First-principles data

tetragonal RuBi4Br2 (space group I4/m) by rev-vdW-DF2 → calculated minimum direct band gap 0.415 eV
rhombohedral Ba2PtSnO6 (space group R-3m) by r²SCAN → volume per atom 14.6 Å³/atom
rhombohedral CaBiTi(PO4)3 (space group R3c) by r²SCAN → electron effective mass along c 44 m0
half-Heusler YPdBi, Te_Bi center by DD-RSH-CAM → E(1+/0) - E_VBM 0.08 eV, E_CBM - E(1+/0) 0.02 eV
triclinic CuPO3F (111) surface (space group P-1), outermost layer OF, subsurface Cu, from the bulk band edges by r²SCAN → surface ionization potential 7.20 eV
hexagonal Ti5Ga4 (0001) surface (space group P6_3/mcm), outermost layer Ti2Ga, subsurface Ti3Ga3 by r²SCAN → vacuum work function 3.46 eV
monoclinic Li2YScSe4 (space group P2/m) by PET-OMat-S (machine-learned potential) → bulk modulus 43 GPa
monoclinic CdZnSb4 (space group P2_1/c) by AMSET without the carriers' screening of phonons (r²SCAN's bands fitted to HSE06's, with spin-orbit coupling) → AMSET electron drift mobility at T = 600 K 327 cm2/V·s, Seebeck coefficient calculated with AMSET at 600 K and an electron concentration of 10¹⁹ cm⁻³ -268 μV K⁻¹, AMSET-calculated n-type mobility at 600 K along the axis with the second-highest mobility 274 cm2/V·s, electron POP scattering rate at 600 K (undoped crystal) 18.3 per ps, ratio of POP to total scattering rate for electrons in the pristine crystal at T = 600 K 90 %
monoclinic SrPbC4N4S4 (space group C2) by HSE → ΔEf -0.18 eV atom⁻¹
MgCd3ZnTe5 (space group R3m) by HSE → calculated minimum direct band gap 1.772 eV
tetragonal LaRh2Ga2 (112) surface (space group P4/nmm), outermost layer RhGa, subsurface La2Rh2Ga2 by r²SCAN → vacuum work function 3.85 eV
C2/c Y2MoO6(100) on R-3m NaErS2(10-14) by r²SCAN+rVV10 with HSE06 band edges (remark: 4f levels left out) → valence band lineup (Y2MoO6 measured from NaErS2) -1.47 eV, conduction band lineup (Y2MoO6 measured from NaErS2) -1.28 eV
tetragonal Ta4FeP (space group P4/mcc), (001)-plane biaxial strain: -2.4% by r²SCAN → volume per atom 15.2 Å³/atom
La3CuSnSe7 (space group P63), at 600 K by r²SCAN+rVV10 → median free path of the heat carriers 21 nm, κ-weighted median phonon speed 2.0 km/s, κ-weighted median phonon relaxation time 8.8 ps
TiTe (space group P-6m2) by r²SCAN → resistivity × MFP, worst axis 104 ×10⁻¹⁶ Ω m²
tetragonal HfIn2Al (space group I-4m2) by PET-OMat-S (machine-learned potential) (remark: without LO-TO splitting) → highest phonon wavenumber at q = 0 (without LO–TO splitting) 212 1/cm
tetragonal CaMg2Pt2 (space group I4/mmm) by r²SCAN → shortest Pt–Pt bond length 2.60 Å, first-neighbor distance r(Mg–Pt) 2.66 Å, first-neighbor distance r(Ca–Pt) 3.21 Å
PtGe(101) [Pnma]/Bi3Se4(0001) [R-3m] junction by r²SCAN+rVV10 → separation work 1.11 J/m², shortest distance across the interface 2.54 Å, contact potential across the interface 0.28 eV
triclinic BiCuO(AsO4) (space group P-1) by r²SCAN → effective hole mass along a direction 17 degrees from the crystallographic b axis 12 m0, hole effective mass at 6° from [10−1] 16 m0, hole effective mass at 20° from [111] 25 m0
CuGa2Al6 (space group Immm) by r²SCAN → mean atoms-in-molecules (AIM) basin volume for Cu 28.7 Å^3, mean atoms-in-molecules (AIM) basin volume for Ga 30.0 Å^3, mean atoms-in-molecules (AIM) basin volume for Al 11.7 Å^3
NaCu2AsSe4 (space group I-42m) by r²SCAN+rVV10 → density ρ 4.85 g/cm3, decomposition energy ΔEd (compound minus competing phases) 53 meV atom⁻¹, E_coh 3.27 eV atom⁻¹
trigonal Y2MgZn6 (space group P-3m1) by r²SCAN → optical reflectivity R at 450 nm 52 %, optical reflectivity R at 550 nm 54 %, optical reflectivity R at 633 nm 67 %, optical reflectivity R at 650 nm 70 %
monoclinic Pb2GeF8 (space group C2/m) by HSE → calculated energy band gap 6.03 eV
rhombohedral Al4C3, -3% [1-100] uniaxial strain by optB88-vdW → strain energy 9.647 meV atom⁻¹, axial stress under uniaxial loading (tensile positive) -8.934 GPa